Computed values

Q: What does rSCAN give for Al1 Cr1 Hf1 Ru1 (F-43m)?
A: The total magnetic moment per atom is 0.75 μ_B/atom.

Task: estimate the r²SCAN result for Ag2 Cu1 Pd6 (Fmmm).
Answer: reflectance (λ = 450 nm) 57 %, reflectance (λ = 550 nm) 63 %, reflectance (λ = 633 nm) 67 % and reflectance (λ = 650 nm) 67 %

Q: What does r²SCAN give for β-HgB4O7 (at 300 K)?
A: The ω at 50% κph accumulation is 264 cm^-1 and the ω at 90% κph accumulation is 567 cm^-1.

Task: estimate the r²SCAN result for NbWSi (Pnma).
Answer: calculated band gap 0.00 eV

Task: estimate the GGA-PBEsol result for the neutral Al vacancy (V_Al) (site 4 of 5) in Al5 Ga1 In1 P7 (R3m) (42-atom cell).
Answer: highest spin moment of any atom 0.273 μB

Q: What does r²SCAN give for Al1 Fe3 Mn4 (Immm)?
A: The incompressibility is 111 GPa.

Task: estimate the r²SCAN result for Ca1 Ge4 Mn4 Th1 (Cmmm).
Answer: V/N 18.9 Å^3/atom

Q: What does r²SCAN+U give for Ca1 Cr1 O6 Tc1 Y1 (P2_1)?
A: The calculated band gap is 1.41 eV.

Q: What does PBEsol + SOC give for Mg2Rh4GaSn (P4/mmm)?
A: The room-temperature resistivity is 4.2 μΩ-cm.

Q: What does r²SCAN+U give for B2 Ca1 Mn1 O6 (R-3) (at 600 K)?
A: The frequency at 50% cumulative lattice thermal conductivity for 100 nm grains is 118 cm^-1 and the frequency at 90% cumulative lattice thermal conductivity for 100 nm grains is 312 cm^-1.

Task: estimate the r²SCAN result for Mg1 O3 Pt1 (R3c) (remark: signs depend on the cell's orientation).
Answer: electronic contribution to the electro-optic coefficient r33 -0.55 pm/V, electronic contribution to the electro-optic coefficient r22 1.25 pm/V, electronic contribution to the electro-optic coefficient r51 0.88 pm/V and electronic contribution to the electro-optic coefficient r13 0.96 pm/V

Q: What does r²SCAN give for Zn3O(SO4)2 (P21/m) (remark: has imaginary modes)?
A: The largest ωLO among the polar modes is 1301 cm^-1.

Q: What does HSE06 + SOC give for electrons in Cd3Te2S (P3m1)?
A: The absolute Seebeck coefficient S(T = 300 K) at doping level N = 1e+18 cm⁻³ is -233 μV/K, the absolute Seebeck coefficient S(T = 300 K) at doping level N = 1e+19 cm⁻³ is -84 μV/K and the absolute Seebeck coefficient S(T = 300 K) at doping level N = 1e+20 cm⁻³ is -25 μV/K.

Q: What does r²SCAN with HSE06 band edges give for interstitial Ba (Ba_i) in beta-Ba2TiO4 (remark: further charges may be stable)?
A: The ε(+2/+1) − Ev is 4.20 eV and the Ec − ε(+2/+1) is 1.53 eV.

Task: estimate the r²SCAN result for V4WIr5 (P4/mmm).
Answer: incompressibility K 275 GPa

Task: estimate the r²SCAN result for Ba1 Cs1 O4 P1 (P2_1/m).
Answer: unsigned quadrupole coupling constant (QCC) of Ba 27.1 MHz, highest-frequency Ba NQR line 13.6 MHz, EFG tensor eigenvalue Vzz for P -0.89 ×10²¹ V/m² and EFG asymmetry (P) 0.75

Task: estimate the r²SCAN result for Pd2 Pt1 Rh2 (Cmcm).
Answer: calculated E_gap with SO coupling 0.00 eV

Q: What does r²SCAN give for F1 O4 P1 Sn1 (Pnma)?
A: The mean Bader atomic volume of tin is 9.4 Å^3, the mean Bader atomic volume of phosphorus is 2.7 Å^3, the mean Bader atomic volume of oxygen is 15.8 Å^3 and the mean Bader atomic volume of fluorine is 14.3 Å^3.

Task: estimate the r²SCAN result for Cu5 Ni5 Sr2 (Pmmm).
Answer: nickel 3d occupation number per atom 9.0, occupied Ni 3d band center relative to the Fermi level -1.38 eV, copper 3d occupation number per atom 9.8 and occupied Cu 3d band center relative to the Fermi level -2.96 eV

Task: estimate the r²SCAN result for K2SO4 (Pnma).
Answer: elastic constant C11 63.2 GPa, elastic constant C12 23.6 GPa, elastic constant C13 21.9 GPa, elastic constant C22 56.9 GPa, elastic constant C23 19.8 GPa and elastic constant C33 60.6 GPa

Task: estimate the evGW0@r²SCAN result for K2 Nb1 O6 Ta1 (Fm-3m).
Answer: calculated Eg (direct) 3.176 eV

Q: What does r²SCAN give for La7 Rh3 (P6_3mc)?
A: The incompressibility is 46 GPa.

Task: estimate the r²SCAN+U result for F5 Li2 V1 (C2/c).
Answer: heat of formation -3.20 eV/atom

Q: What does r²SCAN give for O6 Rh1 Ru1 Sr2(10-14) (R-3) (terminated by 2 O, with Sr2RhRuO2 beneath)?
A: The magnetic moment within the atomic spheres of the uppermost Ru atoms is 1.26 μB.

Task: estimate the r²SCAN result for BaAgSi3 (I4mm).
Answer: heat of formation -0.20 eV/atom

Task: estimate the HSE result for Ir substituting for In in InGaZnO4 (R3m) (1 in 7).
Answer: calculated highest occupied to lowest unoccupied eigenvalue gap 1.679 eV

Q: What does r²SCAN+rVV10 give for Ba5 S1 Se4(010) (Immm) (Ba5 S1 Se4-terminated, with Ba5 S1 Se4 beneath)?
A: The surface relaxation Δz of the outer Ba atoms (relative to the slab center, outward positive) is -0.06 Å, the surface relaxation Δz of the outer Se atoms (relative to the slab center, outward positive) is -0.01 Å and the surface relaxation Δz of the outer S atoms (relative to the slab center, outward positive) is -0.14 Å.

Q: What does r²SCAN+rVV10 give for La1 Na1 Pb2 S4 (I4/mmm)?
A: The average Na Bader charge is 0.86 e, the average Pb Bader charge is 1.04 e, the average La Bader charge is 1.93 e and the average S Bader charge is -1.22 e.

Task: estimate the r²SCAN+rVV10 result for As2 K2 S6 Zr1 (P-3).
Answer: elastic constant C15 2.7 GPa

Task: estimate the r²SCAN+rVV10 result for La4 P3 Se1 (Cmmm).
Answer: bare conduction-electron plasma energy Ep 3.38 eV, ħω of the lowest plasmon 1.08 eV, width of the transparency window above the plasmon 0.38 eV, solar energy absorption of an opaque layer 67 %, VLT (10 nm film) 52 % and width of the hyperbolic frequency range 0.00 eV

Task: estimate the r²SCAN+rVV10 result for Cs2 S1 Se2 Ti1 (P-1).
Answer: sulfur 3p occupation number per atom 4.8 and centroid of the occupied S 3p PDOS (E_VBM = 0) -2.32 eV

Task: estimate the r²SCAN+rVV10 result for Ce1 Pu3 Se8 Tl4 (R-3m).
Answer: V/N 30.1 Å^3/atom